DFT results

Within PBEsol+DMFT, Ba2Ni3PtP8 in P-4m2 is found to have a largest lasting moment of a d shell in the paramagnet of 0.057 μB, a largest instantaneous moment of a d shell of 0.976 μB and a mass enhancement of the quasiparticles of 1.120.
Within r²SCAN+rVV10 with HSE06 band edges, a GeBi2Te4/PtSTe heterobilayer is found to have an electron barrier from the lower sheet into the upper of -0.877 eV.
NiIr2O6 in P42/mnm was studied in r²SCAN+U, where its elastic constant (C11) equals 282 GPa, its elastic constant (C12) equals 218 GPa, its elastic constant (C13) equals 169 GPa, its elastic constant (C33) equals 508 GPa, its elastic constant (C44) equals 113 GPa and its elastic constant (C66) equals 201 GPa.
Within r²SCAN+U+rVV10, RbYVCl6 in P-31c is found to have a computed least direct gap of 3.33 eV.
the AlP/GaP interface (substrate: GaP(001)) was studied in HSE06 + SOC, where its electron barrier from the first layer into the second equals 0.612 eV, its hole barrier from the first layer into the second equals -0.598 eV, its computed first layer's gap equals 2.20 eV and its computed second layer's gap equals 2.22 eV. When the interface of AlP with GaP (zincblende) is measured, the valence band offset is 0.55 eV (GaP's edge is the higher).
Within HSE06, ZnBe3Te4 in I-42m is found to have a computed least direct gap of 2.75 eV.
Within r2SCAN, SrIn2Sn2 in I4/mmm is found to have a states at Fermi level with spin-orbit coupling of 0.37 per eV per atom.
Within r²SCAN+U+rVV10, TlMnIBr2 in P21/m is found to have a field gradient Vzz (I) of 20.2 ×10²¹ V/m², a field gradient's asymmetry (I) of 0.43, a quadrupole coupling size (I) of 335 MHz and a highest NQR line (I) of 97.3 MHz.
Ca2Cu2ZrS5 in C2/m was studied in r2SCAN, where its hole mass (along b) equals 0.47 m_e, its hole mass (at 2° from c) equals 1.3 m_e and its hole mass (at 2° from the normal to the bc plane) equals 2.8 m_e.
a ScTi(10-12) slab in P-6m2 was studied in r²SCAN+rVV10, where its surface energy equals 1.7 J/m².
Within r²SCAN+rVV10 with HSE06 band edges, the Sc2O3(100)/hexagonal CdS(11-20) heterojunction is found to have a valence offset (film less substrate) of -0.89 eV and a conduction offset (film less substrate) of 2.60 eV.
Within r2SCAN, Ba2CaC6O6N6 in R-3 (at 600 K) is found to have a frequency below which heat is carried (50%) of 48 cm-1 and a frequency below which heat is carried (90%) of 148 cm-1.
Hf2NiGe in P21/m was studied in r2SCAN, where its bulk modulus equals 153 GPa.
Within r2SCAN, KNa2NpO5 in Immm is found to have a quadrupole coupling size (Na) of 3.40 MHz, a highest NQR line (Na) of 1.85 MHz, a field gradient Vzz (Np) of -55.3 ×10²¹ V/m² and a field gradient's asymmetry (Np) of 0.00.
Within r2SCAN, CoPd2ZrO6 in P1 is found to have a density of 6.86 g/cm³, an energy above competing phases of 88 meV/atom and a cohesive energy of 5.18 eV/atom.
V6MoRh5 in P2/m was studied in r2SCAN, where its states at the Fermi level per eV per atom of its element (V 3d) equals 0.94, its states at the Fermi level per eV per atom of its element (Mo 4d) equals 0.36 and its states at the Fermi level per eV per atom of its element (Rh 4d) equals 0.41.
Within r2SCAN, Na3PuV2S6 in C2/m is found to have a mean Bader basin volume (Na) of 9.0 Å³, a mean Bader basin volume (Pu) of 18.7 Å³, a mean Bader basin volume (V) of 10.4 Å³ and a mean Bader basin volume (S) of 28.2 Å³.
Within r2SCAN, Cd4ZnO5 in R3m is found to have a vibrational free energy (50 K) of 48 meV/atom, a vibrational free energy (100 K) of 44 meV/atom, a vibrational free energy (200 K) of 28 meV/atom, a vibrational free energy (298 K) of 3 meV/atom, a vibrational free energy (600 K) of -114 meV/atom and a vibrational free energy (1000 K) of -325 meV/atom.
K4MgF6 in R-3c was studied in r2SCAN, where its electron density of states mass equals 0.60 m_e, its effective density of conduction states at 300 K equals 1.2e+19 per cm³, its distance to the next conduction band equals 1.58 eV, its hole mass equals 44 m_e, its hole density of states mass equals 38 m_e and its effective density of valence states at 300 K equals 5.9e+21 per cm³.
ZrNbMn in I4mm was studied in r2SCAN, where its volume equals 19 Å³ per atom.
Within r²SCAN+rVV10, an Au2InAlTe4(1 0 2) slab in I-4 (Au2InAlTe3 termination above Te, from the bulk band edges) is found to have a surface ionization energy of 5.0 eV.
Within PBEsol, PbHg7SSe7 in P3m1 is found to have a volume of 29 Å³ per atom.
HfAlC in P1 was studied in r2SCAN, where its computed band gap equals 0.0 eV.
AgBiMoO5 in C2/c was studied in r²SCAN shifted to the HSE06 gap, where its computed onset above band gap equals 0.12 eV, its onset of direct absorption at 10 per μm equals 3.33 eV, its direct absorption at 589 nm equals 6.2 per μm and its efficiency of an ideal solar cell 0.5 μm thick by direct absorption equals 26.5 %.